Simulation summary

Task: estimate the r2SCAN+D3(BJ)-ATM result for Lu₂SbTe in C2/m.
Answer: unit cell volume 219.2 Å³, number of formula units Z 2 and volume per atom 27.39 Å³

Task: estimate the r2SCAN+rVV10 result for cubic vacancy-ordered double perovskite rubidium hexaiodotellurate.
Answer: cell volume (Z = 4) 1550 Å³

Q: What does PBEsol give for La₂CuZnN in P4/mmm?
A: The unit cell volume (Z = 1) is 100.2 Å³.

Q: What does r²SCAN give for K₃SbO₄ in P2/c?
A: The cell volume V is 259.0 Å³ and the number of formula units Z is 2.

Task: estimate the r²SCAN result for La₂SbTe in C2/m.
Answer: unit cell volume (Z = 2) 277.6 Å³ and volume per atom 34.70 Å³

Task: estimate the HSE06 result for Ca₁₁PbO₁₂ in P3̄m1.
Answer: unit cell volume 680.2 Å³, number of atoms in the cell 48 and volume per atom 14.17 Å³

Task: estimate the r²SCAN result for Au₉HgSn₂ in C2.
Answer: cell volume V (Z = 2) 451.5 Å³

Task: estimate the r²SCAN result for Pb₂GeSi₇ in R3m.
Answer: volume of the unit cell (hexagonal axes) 715.6 Å³, number of atoms in the cell 30 and volume per atom 23.85 Å³

Q: What does r²SCAN give for Sc₂WC₂ in C2/c?
A: The unit-cell volume (20 atoms) is 279.8 Å³.

Q: What does r²SCAN give for CsTlTcFCl₅ in P4₂mc?
A: The volume of the unit cell (Z = 2) is 490.5 Å³.

Task: estimate the LDA result for Ni₆AlSi in P4/mmm.
Answer: conventional cell volume (Z = 1) 82.83 Å³

Q: What does r²SCAN give for SrCuOSe in P6₃mc?
A: The volume of the unit cell is 158.2 Å³ and the number of formula units Z is 2.